DFT results

Q: What does PBEsol give for AuKSe₂ in P4/mbm, #127 ((100) plane strained biaxially by -1%) (remark: doubtful)?
A: The static permittivity is 11.

Q: What does r2SCAN give for SnCaS₃ in R-3, #148?
A: The static permittivity is 13.

Task: estimate the r2SCAN result for Zr(C₂O₄)(OH)₂ in C2/c, #15.
Answer: static permittivity 8

Task: estimate the PBEsol result for Ba₄H₄At₃Cl in I4mm, #107.
Answer: static permittivity 10

Task: estimate the r2SCAN+U and HSE06 result for MnScInF6 in P312.
Answer: static permittivity 14

Task: estimate the r2SCAN result for GaScBa₂O₅ in Imma, #74.
Answer: static permittivity 19

Q: What does r2SCAN give for AgBiF4 in P4/mmm?
A: The static permittivity is 53.

Task: estimate the PBEsol result for Al₅P₃As₂ in Imm2, #44.
Answer: static permittivity 11